DFT results

At the TPSS level, Ca₂AgSn (Fm-3m) shows a volume of the unit cell of 426.6 Å³ and a number of formula units Z of 4.